DFT results

Cd5MgSe6 (space group P-3m1); PBEsol; volume of the conventional unit cell: 262.8 Å³; number of atoms in the cell: 12
In₂ZnGeN₄ (space group Pm, #6); HISS; cell volume (Z = 1): 106.0 Å³
Y₃In₂Ga₃O₁₂ garnet; HSE06; cell volume: 1989 Å³; number of formula units Z: 8
ThI₂Cl₂ (space group C2/c, #15); r2SCAN+rVV10; conventional cell volume: 666.2 Å³; number of formula units Z: 4
Cr6Al2O (space group P-3m1); MACE-MPA-0 (machine-learned potential) (remark: doubtful: it relaxed to a cell whose proportions differ from the given one's by over 8%); unit cell volume (9 atoms): 149.0 Å³
SmPdP (space group P6₃/mmc, #194); PBEsol; volume of the unit cell (Z = 2): 117.2 Å³
rocksalt europium monoxide; PET-OMat-S (machine-learned potential); volume of the conventional unit cell (8 atoms): 131.2 Å³
tetragonal CsAuBr3 perovskite (space group I4/mmm); r2SCAN; unit cell volume: 698.8 Å³; number of atoms in the cell: 20